Calculated properties

the manganese cobalt boride MnCoB (Fmmm) was studied in DFT-r2SCAN, where its states at the Fermi level per eV per atom of its element (Mn 3d) equals 0.54, its states at the Fermi level per eV per atom of its element (Co 3d) equals 0.32 and its states at the Fermi level per eV per atom of its element (B 2p) equals 0.11.
Nb$_{10}$Si$_{3}$B$_{3}$ (Fmm2) was studied in DFT-r2SCAN, where its states at the Fermi level per eV per atom of its element (Nb 4d) equals 0.33, its states at the Fermi level per eV per atom of its element (Si 3p) equals 0.042 and its states at the Fermi level per eV per atom of its element (B 2p) equals 0.065.
the strontium nickel carbide SrNi$_{4}$C$_{2}$ (Cmmm) was studied in DFT-r2SCAN, where its states at the Fermi level per eV per atom of its element (Sr 4d) equals 0.14, its states at the Fermi level per eV per atom of its element (Ni 3d) equals 0.38 and its states at the Fermi level per eV per atom of its element (C 2p) equals 0.28.
Within DFT-r2SCAN, Sc2Pd3Cu (P-3m1) is found to have a states at the Fermi level per eV per atom of its element (Sc 3d) of 0.84, a states at the Fermi level per eV per atom of its element (Pd 4d) of 0.20 and a states at the Fermi level per eV per atom of its element (Cu 3d) of 0.12.
Within DFT-r2SCAN, the scandium cobalt arsenide ScCoAs (P2$_{1}$/m) is found to have a states at the Fermi level per eV per atom of its element (Sc 3d) of 0.36, a states at the Fermi level per eV per atom of its element (Co 3d) of 0.78, a states at the Fermi level per eV per atom of its element (As 4s) of 0.005 and a states at the Fermi level per eV per atom of its element (As 4p) of 0.091.
Within DFT-r2SCAN, the strontium cobalt germanide Sr$_{2}$CoGe$_{2}$ (C2/m) is found to have a states at the Fermi level per eV per atom of its element (Sr 4d) of 0.20, a states at the Fermi level per eV per atom of its element (Co 3d) of 0.55, a states at the Fermi level per eV per atom of its element (Ge 4s) of 0.014 and a states at the Fermi level per eV per atom of its element (Ge 4p) of 0.23.
Sr$_{3}$Ni$_{6}$Sb$_{4}$P$_{2}$ (Immm) was studied in DFT-r2SCAN, where its states at the Fermi level per eV per atom of its element (Sr 4d) equals 0.40, its states at the Fermi level per eV per atom of its element (Ni 3d) equals 0.79, its states at the Fermi level per eV per atom of its element (Sb 5s) equals 0.048, its states at the Fermi level per eV per atom of its element (Sb 5p) equals 0.52 and its states at the Fermi level per eV per atom of its element (P 3p) equals 0.32.
Y3Mg2Ni2 (Cmmm) was studied in DFT-r2SCAN, where its states at the Fermi level per eV per atom of its element (Y 4d) equals 0.79 and its states at the Fermi level per eV per atom of its element (Ni 3d) equals 0.34.
Within r2SCAN+rVV10, BiSb5 (Cc) is found to have a states at the Fermi level per eV per atom of its element (Bi 6s) of 0.005, a states at the Fermi level per eV per atom of its element (Bi 6p) of 0.027, a states at the Fermi level per eV per atom of its element (Sb 5s) of 0.005 and a states at the Fermi level per eV per atom of its element (Sb 5p) of 0.022.
Within DFT-r2SCAN, the Ag-Zn compound Ag$_{5}$Zn$_{2}$ (C2/c) is found to have a states at the Fermi level per eV per atom of its element (Ag 4d) of 0.034 and a states at the Fermi level per eV per atom of its element (Zn 3d) of 0.004.
Within DFT-r2SCAN, the Ta-Nb-W-Mo compound TaNb$_{2}$W$_{2}$Mo$_{4}$ (C2/m) is found to have a states at the Fermi level per eV per atom of its element (Ta 5d) of 0.37, a states at the Fermi level per eV per atom of its element (Nb 4d) of 0.40, a states at the Fermi level per eV per atom of its element (W 5d) of 0.36 and a states at the Fermi level per eV per atom of its element (Mo 4d) of 0.38.
the yttrium rhodium hydride YRh$_{3}$H$_{6}$ (R32) was studied in DFT-r2SCAN, where its states at the Fermi level per eV per atom of its element (Y 4d) equals 0.34, its states at the Fermi level per eV per atom of its element (Rh 4d) equals 0.58 and its states at the Fermi level per eV per atom of its element (H 1s) equals 0.047.
Within DFT-r2SCAN, the iridium telluride Ir$_{2}$Te$_{3}$ (Pbcn) is found to have a states at the Fermi level per eV per atom of its element (Ir 5d) of 0.085, a states at the Fermi level per eV per atom of its element (Te 5s) of 0.012 and a states at the Fermi level per eV per atom of its element (Te 5p) of 0.037.
the Mn-Pd-Sn compound Mn$_{3}$Pd$_{4}$Sn (I4/mmm) was studied in DFT-r2SCAN, where its states at the Fermi level per eV per atom of its element (Mn 3d) equals 0.19, its states at the Fermi level per eV per atom of its element (Pd 4d) equals 0.18, its states at the Fermi level per eV per atom of its element (Sn 5s) equals 0.052 and its states at the Fermi level per eV per atom of its element (Sn 5p) equals 0.58.
Within DFT-r2SCAN, Dy2OsB6 (Pbam) is found to have a states at the Fermi level per eV per atom of its element (Dy 5d) of 0.15, a states at the Fermi level per eV per atom of its element (Os 5d) of 0.10 and a states at the Fermi level per eV per atom of its element (B 2p) of 0.029.
the La-Sc-Mg compound La$_{5}$Sc$_{2}$Mg (I4mm) was studied in DFT-r2SCAN, where its states at the Fermi level per eV per atom of its element (La 5d) equals 0.78, its states at the Fermi level per eV per atom of its element (La 4f) equals 0.10 and its states at the Fermi level per eV per atom of its element (Sc 3d) equals 1.02.
Y5Sn3Ge (P63/mcm) was studied in DFT-r2SCAN, where its states at the Fermi level per eV per atom of its element (Y 4d) equals 0.60, its states at the Fermi level per eV per atom of its element (Sn 5s) equals 0.009, its states at the Fermi level per eV per atom of its element (Sn 5p) equals 0.25, its states at the Fermi level per eV per atom of its element (Ge 4s) equals 0.010 and its states at the Fermi level per eV per atom of its element (Ge 4p) equals 0.37.
the Sc-Mo compound Sc$_{2}$Mo (P4/nmm) was studied in DFT-r2SCAN, where its states at the Fermi level per eV per atom of its element (Sc 3d) equals 0.75 and its states at the Fermi level per eV per atom of its element (Mo 4d) equals 0.45.
Within DFT-r2SCAN, Pd$_{8}$PTe$_{2}$ (C2/m) is found to have a states at the Fermi level per eV per atom of its element (Pd 4d) of 0.33, a states at the Fermi level per eV per atom of its element (P 3p) of 0.35, a states at the Fermi level per eV per atom of its element (Te 5s) of 0.084 and a states at the Fermi level per eV per atom of its element (Te 5p) of 0.55.
SrZrP2 (R-3m) was studied in DFT-r2SCAN, where its states at the Fermi level per eV per atom of its element (Sr 4d) equals 0.075, its states at the Fermi level per eV per atom of its element (Zr 4d) equals 0.13 and its states at the Fermi level per eV per atom of its element (P 3p) equals 0.088.
Rb$_{2}$Na(O$_{2}$)$_{4}$ (C2/m) was studied in DFT-r2SCAN, where its states at the Fermi level per eV per atom of its element (O 2p) equals 0.42.
Within r2SCAN+rVV10, the Ba-Rh-Pd compound Ba$_{12}$RhPd$_{5}$ (C2/m) is found to have a states at the Fermi level per eV per atom of its element (Ba 5d) of 0.34, a states at the Fermi level per eV per atom of its element (Rh 4d) of 0.065 and a states at the Fermi level per eV per atom of its element (Pd 4d) of 0.021.
the Sc-Ni compound Sc$_{6}$Ni$_{5}$ (Immm) was studied in DFT-r2SCAN, where its states at the Fermi level per eV per atom of its element (Sc 3d) equals 0.61 and its states at the Fermi level per eV per atom of its element (Ni 3d) equals 0.41.
the Ta-Nb-Mo compound Ta$_{2}$Nb$_{4}$Mo (P$\bar{1}$) was studied in DFT-r2SCAN, where its states at the Fermi level per eV per atom of its element (Ta 5d) equals 1.09, its states at the Fermi level per eV per atom of its element (Nb 4d) equals 1.02 and its states at the Fermi level per eV per atom of its element (Mo 4d) equals 0.67.
the Sr-Au-Ga compound Sr$_{2}$Au$_{5}$Ga$_{2}$ (P4/mmm) was studied in DFT-r2SCAN, where its states at the Fermi level per eV per atom of its element (Sr 4d) equals 0.34, its states at the Fermi level per eV per atom of its element (Au 5d) equals 0.061, its states at the Fermi level per eV per atom of its element (Ga 4s) equals 0.066 and its states at the Fermi level per eV per atom of its element (Ga 4p) equals 0.43.
Within DFT-r2SCAN, the La-Ru-Zn compound La$_{6}$Ru$_{2}$Zn (C2/m) is found to have a states at the Fermi level per eV per atom of its element (La 5d) of 0.89, a states at the Fermi level per eV per atom of its element (La 4f) of 0.083, a states at the Fermi level per eV per atom of its element (Ru 4d) of 0.40 and a states at the Fermi level per eV per atom of its element (Zn 3d) of 0.011.
the strontium palladium phosphide SrPd$_{4}$P$_{2}$ (P4$_{2}$/mnm) was studied in DFT-r2SCAN, where its states at the Fermi level per eV per atom of its element (Sr 4d) equals 0.33, its states at the Fermi level per eV per atom of its element (Pd 4d) equals 0.43 and its states at the Fermi level per eV per atom of its element (P 3p) equals 0.59.
Y$_{4}$Sb$_{2}$AsTe (P2/m) was studied in r2SCAN+rVV10, where its states at the Fermi level per eV per atom of its element (Y 4d) equals 0.37, its states at the Fermi level per eV per atom of its element (Sb 5s) equals 0.002, its states at the Fermi level per eV per atom of its element (Sb 5p) equals 0.073, its states at the Fermi level per eV per atom of its element (As 4s) equals 0.002, its states at the Fermi level per eV per atom of its element (As 4p) equals 0.056 and its states at the Fermi level per eV per atom of its element (Te 5s) equals 0.003.
the calcium lanthanum telluride Ca$_{5}$LaTe$_{6}$ (C2/m) was studied in r2SCAN+rVV10, where its states at the Fermi level per eV per atom of its element (Ca 3d) equals 0.29, its states at the Fermi level per eV per atom of its element (La 5d) equals 0.99, its states at the Fermi level per eV per atom of its element (La 4f) equals 0.11, its states at the Fermi level per eV per atom of its element (Te 5s) equals 0.001 and its states at the Fermi level per eV per atom of its element (Te 5p) equals 0.027.
La8Zn2Sn (C2/m) was studied in DFT-r2SCAN, where its states at the Fermi level per eV per atom of its element (La 5d) equals 0.97, its states at the Fermi level per eV per atom of its element (La 4f) equals 0.11, its states at the Fermi level per eV per atom of its element (Zn 3d) equals 0.016, its states at the Fermi level per eV per atom of its element (Sn 5s) equals 0.028 and its states at the Fermi level per eV per atom of its element (Sn 5p) equals 0.29.
Within DFT-r2SCAN, the scandium cobalt silicide ScCo$_{4}$Si$_{2}$ (P4$_{2}$/mnm) is found to have a states at the Fermi level per eV per atom of its element (Sc 3d) of 0.55, a states at the Fermi level per eV per atom of its element (Co 3d) of 0.82 and a states at the Fermi level per eV per atom of its element (Si 3p) of 0.26.
Within DFT-r2SCAN, the palladium silver telluride Pd$_{5}$AgTe (P4/mmm) is found to have a states at the Fermi level per eV per atom of its element (Pd 4d) of 0.28, a states at the Fermi level per eV per atom of its element (Ag 4d) of 0.12, a states at the Fermi level per eV per atom of its element (Te 5s) of 0.048 and a states at the Fermi level per eV per atom of its element (Te 5p) of 0.47.